First-principles data

* carbon (C) (No. 227), complex of substitutional aluminum and substitutional arsenic: HSE06 hybrid DFT (remark: at or just beyond a band edge in HSE06) E(0/2-) - E_VBM 5.38 eV, E_CBM - E(0/2-) -0.07 eV
* ScRuGa(1 1 0) (No. 74), terminated by a half-occupied layer of RuGa, with Sc beneath: r2SCAN meta-GGA surface energy per unit area 1.7 J m-2